Computed values

crystal & symmetry & method & remark & net magnetic moment [μB per formula unit] \\
\hline
ZnB2O4 & C2 & r²SCAN+rVV10 & - & 0.00 \\
fluorite-type LaH2 & Fm-3m & vdW-DF2 & - & 0.00 \\
CsMgAs & P63/mmc & r²SCAN+rVV10 & - & 0.00 \\
Cu3Al2NiO6 & C2/m & DFT (PBEsol) & doubtful: it relaxed to a cell whose proportions differ from the given one's by over 8%; another spin order may be lower & 1.00 \\
Ni8Co3Ge(PO4)8 & P1 & r²SCAN+U & the magnetic order is undecided & 1.00 \\
NiIrCo2 & F222 & HSE06 hybrid DFT & another spin order may be lower & 5.86 \\
Ag2Ni2PtO6 & C2/m & r²SCAN+U & - & 2.00 \\
RhTe2 & Pnma & r2SCAN meta-GGA & - & 0.00 \\
ReFeCo & P3m1 & r2SCAN meta-GGA & another spin order may be lower & 4.61 \\
TmPt8 & I4/mmm & r2SCAN meta-GGA & 4f moments left out & 0.00 \\
AgBiTeSe & Pnma & r²SCAN+rVV10 & - & 0.00 \\
Ca5Co3Ge4O16 & P-1 & r2SCAN meta-GGA & another spin order may be lower & 8.99 \\
InPbCrF6 & P3 & DD-r²SCANH & another spin order may be lower & 3.00 \\
LaAgO2 & I4_1/amd & r2SCAN meta-GGA & - & 0.00 \\
CsUAuS3 & Cmcm & DFT (PBEsol) & - & 2.00 \\
Er2GaSi & Pmc2_1 & r²SCAN+rVV10 & 4f moments left out & 0.2 \\
MgVO2 & I4_1/amd & HSE06 hybrid DFT & - & 0.00 \\
Ag2HgThTi4O12 & Immm & r²SCANh & - & 0.00 \\
BaMn2O3 & Fdd2 & r2SCAN meta-GGA & - & 0.00 \\
HfZrCr3N5 & Imm2 & DFT (PBE) & another spin order may be lower & 7.79 \\
NaPd4P2 & Cmmm & DFT (PBEsol) & - & 0.00 \\
NbNi2Te2 & Pnma & r²SCAN+rVV10 & - & 0.00 \\
CsPb3 & Fm-3m & r2SCAN meta-GGA & - & 0.00 \\
CrPuO6 & C2 & r²SCAN+rVV10 & - & 2.0 \\
Sr2CaMgSi2 & P2_1/m & r2SCAN meta-GGA & - & 0.00 \\
Ba3Tm2O6 & Cmcm & HSE06 hybrid DFT & 4f moments left out & 0.00 \\
Fe3Pt3Sb2As & P-6 & r2SCAN meta-GGA & another spin order may be lower & 8.76 \\
Ni2MnGe & Pmmn & r2SCAN meta-GGA & - & 4.47 \\
RaTi3Bi5 & P6/mmm & r²SCAN+rVV10 & - & 0.00 \\
SrNiO2 & Pnma & DFT (PBEsol) & other calculations of this phase find no net moment & 1.27 \\
FeCoGa & I4mm & WC & other calculations of this phase find no net moment & 3.43 \\
La2Fe3Si5 & Ibam & r2SCAN meta-GGA & - & 0.00 \\